DFT results

We ran r2SCAN+rVV10 on PuCdTl2Se4 in #10 and found that its calculated band gap is 0.2 eV. When TlNpCl6 in P-31c is calculated with r2SCAN+rVV10, the electron mass (in the ab plane) is 6.3 m_e and the electron mass (along c) is 7.8 m_e. We ran r2SCAN+rVV10 on TiBa2Se4 in #11 (at a temperature of 600 K) and found that its lattice thermal conductivity is 0.47 W/(m K), its isotopically pure lattice thermal conductivity is 0.48 W/(m K), its lattice thermal conductivity in 100 nm grains is 0.43 W/(m K), its lattice thermal diffusivity is 0.36 mm²/s, its isochoric heat capacity is 1.32 MJ/(m³ K) and its heat capacity weighted anharmonic linewidth percent of frequency is 7.8. When olivine MnMgSiO4 is calculated with r2SCAN+U, the shear modulus is 62.8 GPa, the Young's modulus is 162 GPa, the Poisson ratio is 0.29, the density is 3.68 g/cm³, the hydrostatic bulk modulus is 127 GPa and the universal anisotropy index is 0.34. When NpCa2Rb3O6 in #12 is calculated with r2SCAN, the nearest neighbours (Np–O) is 2.17 Å, the nearest neighbours (Ca–O) is 2.40 Å and the nearest neighbours (Rb–O) is 2.84 Å. When Cu4La3Si4 in #71 is calculated with r2SCAN, the electrons per atom (filled shells, Si 3p) is 3.2 and the band centre from the Fermi level (filled shells, Si 3p) is -2.36 eV. When CaRhGaGe2 in I-4m2 is calculated with r2SCAN, the resistivity times mean free path along worst axis is 30.3 ×10⁻¹⁶ Ω m². We ran r2SCAN+U+rVV10 on MoFrCl6 in #15 and found that its hole mass (along c) is 1.7 m_e, its hole mass (normal to the bc plane) is 3.6 m_e and its hole mass (along b) is 6.9 m_e. We ran r2SCAN with spin–orbit coupling on UAcN3 in #221 and found that its valence split off energy is 1.90 eV, its valence spin splitting is 0.00 meV, its valence spin splitting coefficient α is 0.00 eV Å, its conduction spin splitting is 0.00 meV and its conduction spin splitting coefficient α is 0.00 eV Å. When ZrTi4Se10 in P-3m1 (at 4 GPa) is calculated with r2SCAN+D3(BJ), the density of states within about 0.4 eV of the Fermi level is 0.296 states/eV per atom. We ran r2SCAN with spin–orbit coupling on p-type carriers in Ag5LaBa2S6 in #12 and found that its highest power factor over relaxation time (300 K) is 4.1 ×10¹⁰ W/(m K² s), its highest power factor over relaxation time (600 K) is 9.4 ×10¹⁰ W/(m K² s) and its highest power factor over relaxation time (900 K) is 16 ×10¹⁰ W/(m K² s). When P2TeS8 in #12 is calculated with r2SCAN with spin–orbit coupling, the valence spin splitting is 0.00 meV, the valence spin splitting coefficient α is 0.00 eV Å, the conduction spin splitting is 0.00 meV and the conduction spin splitting coefficient α is 0.00 eV Å. We ran r2SCAN on the (100) face of CsCl-type PdYb (top layer half a plane of Pd, then Yb) and found that its outer atoms move out from slab middle (Pd) is -0.34 Å. When GdSb12As10PTe36 in #8 is calculated with r2SCAN+rVV10, the energy of formation is -0.1 eV per atom. We ran r2SCAN+D3(BJ) on an isolated sheet of TiP2S6 in #146 (1L) and found that its cleavage energy is 0.3 J/m². We ran r2SCAN+rVV10 on Tl2Hg3S4 in C2/c and found that its mean phonon frequency (Tl) is 47 cm-1, its mean phonon frequency (Hg) is 66 cm-1 and its mean phonon frequency (S) is 215 cm-1. When IrAuS4 in P2/m (+1.5% biaxial strain in the (001) plane) is calculated with MACE-MPA-0 (machine-learned potential), the volume is 20 Å³ per atom. When TaNbRhPt in Pmmm is calculated with r2SCAN, the calculated band gap with spin-orbit coupling is 0.00 eV. We ran r2SCAN+U shifted to the HSE06 gap on TiFe2O5 in #36 and found that its refractive index at 589 nm (along a) is 2.30, its refractive index at 589 nm (along b) is 2.36 and its refractive index at 589 nm (along c) is 2.27. Measurements on TiFe2O5 (pseudobrookite, Cmcm) find a refractive index of 2.39 (at 589 nm). We ran r2SCAN+rVV10 on In2Zn4As3I5 in #38 and found that its shear modulus is 16 GPa and its Young's modulus is 40 GPa. When Ga2RhRu in #225 is calculated with r2SCAN, the electrons per atom (filled shells, Ru 4d) is 7.5, the band centre from the Fermi level (filled shells, Ru 4d) is -2.13 eV, the electrons per atom (filled shells, Rh 4d) is 8.4, the band centre from the Fermi level (filled shells, Rh 4d) is -2.74 eV, the electrons per atom (filled shells, Ga 4s) is 0.9 and the band centre from the Fermi level (filled shells, Ga 4s) is -7.72 eV. We ran r2SCAN with HSE06 band edges on a S interstitial in CdMg4S5 in #119 and found that its transition level above valence band (+2/+1) is 0.19 eV, its transition level below conduction band (+2/+1) is 3.55 eV, its transition level above valence band (+1/0) is 0.72 eV, its transition level below conduction band (+1/0) is 3.02 eV, its transition level above valence band (0/-2) is 3.39 eV and its transition level below conduction band (0/-2) is 0.35 eV. When Fd-3m TiW(100) [bcc (100)] on Pm-3m TiTc(110), fit 4 is calculated with r2SCAN+rVV10, the work of separation is 4.48 J/m², the shortest distance across is 2.21 Å and the contact potential is -0.798 eV. When Pt6CuGa in Fm-3m is calculated with r2SCAN, the density is 18.41 g/cm³, the energy above competing phases is 35 meV/atom, the cohesive energy is 5.38 eV/atom and the states at Fermi level is 0.99 per eV per atom.